DFT results

compound & symmetry & system & theory & remark & calculated bandgap [eV] \\
\hline
BaSrAg2Au2Sn2Se8 & P2 & - & DFT-LDA & - & 0.39 \\
lithium ozonide & #44 & - & HSE & - & 3.18 \\
SrCu$_4$Sn$_2$ & #140 & +2.4% equibiaxial strain in (001), other strain components zero & HSE12s & - & 0.00 \\
KUCl$_4$ & #15 & - & HSE & - & 0.85 \\
LaRuGeSi$_2$ & #42 & - & HISS & - & 0.00 \\
Sr$_2$V(PO$_4$)$_3$ & #15 & - & HSE & - & 2.18 \\
CaGeTe$_2$ & #6 & - & r²SCAN+rVV10 & - & 1.09 \\
calcium carbonate & #59 & fixed SrCO$_3$ cell & RS-DDH & - & 7.41 \\
gamma-zinc chloride & - & - & HISS & - & 6.14 \\
BaIr$_2$BAs & #107 & - & HSE & - & 0.00 \\
C12H23N2P & Cmc21 & - & HSE & - & 4.62 \\
alpha-terbium(III) sulfide & - & - & r²SCAN & 4f levels left out & 0.88 \\
Tl$_4$UPu$_3$Te$_8$ & #166 & - & HSE & - & 1.36 \\
La$_4$Rh$_6$O$_{19}$ & #197 & - & r²SCAN & - & 0.00 \\
Ag2GaBSe4 & I-4 & - & HSE & - & 1.92 \\
Fr$_2$NaAcI$_6$ & #225 & - & r²SCAN+rVV10 & - & 4.09 \\